AlCdGaSe3Te (space group P1) by DFT (PBEsol) => volume of the conventional unit cell 188.7 Å³, number of formula units Z 1, volume per atom 26.95 Å³
body-centered cubic titanium by DFT (r2SCAN) => volume of the conventional unit cell 34.46 Å³, number of atoms in the cell 2